First-principles data

lutetium disilicate [P2₁/c, #14], CB electrons; r2SCAN+SOC; S (300 K, doping 1e+18 cm⁻³): -396 μV K⁻¹; S (300 K, doping 1e+19 cm⁻³): -206 μV K⁻¹; S (300 K, doping 1e+20 cm⁻³): -65 μV K⁻¹
TaSr₃As₃O [Pnma, #62]; HSE06 hybrid DFT; calculated band gap: 1.9 eV
GaIn₂Mg₈ [C2/m, #12]; r2SCAN meta-GGA (remark: metallic, and in good metals electrons carry most of the heat); K/μ: 2.19; compressional wave velocity: 4.58 km/s; transverse sound velocity: 2.44 km/s; average sound velocity: 2.73 km/s; Debye temperature: 291 K; minimum lattice thermal conductivity κ_min: 0.68 W/m-K
GaAgPdBa [R3m, #160]; r2SCAN meta-GGA; V/N: 25 Å^3/atom
Al₆Sr₂O₁₁ [Pnnm, #58], Sr vacancy defect (Vac_Sr), Wyckoff position 4g (0.04, 0.15, 0); r2SCAN with HSE06 band edges (remark: further charges may be stable); trap level E_t − E_v (−1/−2): 1.73 eV; trap depth E_c − E_t (−1/−2): 4.20 eV
PdMgCa₂Sr [P4/mmm, #123]; r2SCAN meta-GGA; plasma frequency: 3.55 eV; rms electron group velocity at E_F: 5.38 ×10⁵ m/s; product of electrical resistivity ρ and carrier mean free path λ: 22.6 ×10⁻¹⁶ Ω m²; smallest intraband plasma frequency: 3.42 eV; largest intraband plasma frequency: 3.79 eV; ρλ along the most favorable axis: 19.8 ×10⁻¹⁶ Ω m²
aluminium monoxycarbide [P-4m2, #115], (001) in-plane biaxial strain of +2%; r2SCAN meta-GGA (remark: without LO-TO splitting); top zone-centre optical mode: 797 cm⁻¹
Nb2IrPdSi2 [Pmc21], (010) surface, 7.3 Å film; HSE06 hybrid DFT (remark: doubtful: it includes the strain energy of another functional's geometry); surface energy: 3.0 J m-2
Pd₂MnZn₂O₈(310) surface [C2/m, #12], outermost layer O, subsurface O, from the bulk band edges; HSE06 hybrid DFT; surface EA: 6.0 eV
diyttrium trisulfide(100) surface [Pnma, #62], outermost layer S, subsurface Y and S, from the bulk band edges; HSE06 hybrid DFT; surface EA: 4.6 eV
MoTa2Se3Te3 [P3m1]; HSE06 hybrid DFT (remark: doubtful: it includes the strain energy of another functional's geometry); heat of formation: -0.5 eV atom⁻¹
Re₃Ba₅O₁₅Cl [P6₃cm, #185], K-for-Ba substitution (K_Ba), Wyckoff 6c, x = 0.26, y = 0, z = 0.24, in the chemical potential limit that most favors the defect; r2SCAN with HSE06 band edges; defect formation energy at the valence band maximum (q = 0): 1.90 eV; defect formation energy at the valence band maximum (q = -1): 2.99 eV
ReSn2S2Se4 [P3m1]; rVV10; compression modulus: 33 GPa
Ag2CuSiSTe3 [Cm]; r2SCAN meta-GGA; mean distance between the copper site and the 3 closest atoms: 2.473 Å
Al₂Os₂LaB [P4/mmm, #123]; r2SCAN meta-GGA; EFG tensor eigenvalue V_zz for La: -14.3 ×10²¹ V/m²; EFG asymmetry parameter η at the La site: 0.00; magnitude of the La quadrupole coupling constant: 71.3 MHz; highest zero-field quadrupole resonance frequency of the La nuclei: 15.3 MHz; EFG tensor eigenvalue V_zz for Al: -0.49 ×10²¹ V/m²; EFG asymmetry parameter η at the Al site: 0.00
ThCr2Si2-type Ni₂LaAs₂; r2SCAN meta-GGA; softest optical mode frequency at q = 0 (negative if unstable): 14.24 cm⁻¹